First-principles data

According to DFT-r2SCAN, tetragonal BaLaFeRuO6 (space group I-4, no. 82) has a volume of the unit cell (Z = 2) of 251.5 Å³.

At the SevenNet-0+D3(BJ) (machine-learned potential) level, GeSi2N4 (space group Cc) shows a conventional cell volume of 283.7 Å³ and a number of formula units Z of 4.

At the AM05 level, wurtzite mercury telluride shows a volume of the conventional unit cell of 141.3 Å³, a number of formula units Z of 2 and a volume per atom of 35.33 Å³.

At the AM05 level, tetragonal K2BaPtO4 (space group I-4m2, no. 119) shows a volume of the unit cell (Z = 2) of 280.3 Å³.

According to DFT-PBE, PrLaNi5Ga (space group Cmcm) has a conventional cell volume of 552.6 Å³ and a number of atoms in the cell of 32.

According to DFT-PBEsol, tetragonal Co2WSi3 (space group P-4m2, no. 115) has a volume of the conventional unit cell of 79.96 Å³ and a number of atoms in the cell of 6.

According to r2SCAN+D4, orthorhombic chlorine nitrate (NO3Cl) (space group P2_12_12_1, no. 19) has a volume of the unit cell of 309.4 Å³ and a number of formula units Z of 4.

According to DFT-r2SCAN, rhombohedral Cs3K2LiSb2 (space group R-3m, no. 166) has a volume of the conventional unit cell (hexagonal axes) of 1008 Å³, a number of atoms in the cell of 24 and a volume per atom of 41.98 Å³.

According to DFT-PBE, trigonal Te (space group P3121) has a cell volume (3 atoms) of 105.2 Å³.

According to DFT-r2SCAN, monoclinic GaAsP2O8 (space group C2, no. 5) has a unit cell volume of 320.2 Å³ and a number of atoms in the cell of 24.

According to DFT-PBEsol, Ta2Mo4Co7 (space group R3m) has a cell volume V (hexagonal axes, 39 atoms) of 489.9 Å³.

According to PBE+U, monoclinic Li3FeP2O8 (space group P2_1/m, no. 11) has a cell volume V (28 atoms) of 286.2 Å³ and a volume per atom of 10.22 Å³.

According to DFT-HSE06, Zr6Zn2P (space group P-62m) has a unit-cell volume of 180.2 Å³ and a number of formula units Z of 1.

According to DFT-r2SCAN, orthorhombic AuHf23N12 (space group Pmm2, no. 25) has a volume of the conventional unit cell (Z = 1) of 555.5 Å³ and a volume per atom of 15.43 Å³.

At the DFT-PBE level, trigonal Cd3HgS2Se2 (space group P3m1, no. 156) shows a volume of the conventional unit cell (8 atoms) of 223.9 Å³.

According to DFT-r2SCAN, orthorhombic HfGeH (space group Cmcm, no. 63) has a volume of the conventional unit cell of 160.7 Å³ and a number of atoms in the cell of 12.

According to r2SCAN+rVV10, cubic Cs2PbGeBr6 (space group Fm-3m, no. 225) has a volume of the conventional unit cell of 1468 Å³, a number of formula units Z of 4 and a volume per atom of 36.70 Å³.

According to r2SCANh, trigonal dichromium nitride (Cr2N) (space group P-31m, no. 162) has a unit cell volume of 98.01 Å³, a number of formula units Z of 3 and a volume per atom of 10.89 Å³.

According to DFT (LDA), tetragonal Zr4AgZn (space group P4/mmm, no. 123) has a unit cell volume of 116.9 Å³, a number of formula units Z of 1 and a volume per atom of 19.49 Å³.

According to DFT-PBEsol, trigonal Al3N2Sb (space group P3m1, no. 156) has a cell volume V (6 atoms) of 89.00 Å³ and a volume per atom of 14.83 Å³.

At the DFT-HSE06 level, rhombohedral Ba3Mn2As2Te2 (space group R-3m, no. 166) shows a volume of the conventional unit cell (hexagonal axes, Z = 3) of 897.5 Å³ and a volume per atom of 33.24 Å³.

At the optB88-vdW level, cubic Rb4ClBr3 (space group Pm-3m, no. 221) shows a conventional cell volume of 313.1 Å³ and a number of atoms in the cell of 8.

At the rev-vdW-DF2 level, SbAsTe2S (space group R3m) shows a volume of the conventional unit cell (hexagonal axes, 15 atoms) of 416.4 Å³.

According to DFT-r2SCAN, tetragonal Pt2SSe (space group P-4m2, no. 115) has a conventional cell volume of 80.49 Å³ and a number of formula units Z of 1.